First-principles data

## C10H9CuN3O6PV (P-1)
HSE results
theoretical band gap: 2.74 eV